Calculated properties

When BaS3 (P-421m) is calculated with r2SCAN and r2SCAN+rVV10, the largest ω_LO among the polar modes is 473 1/cm.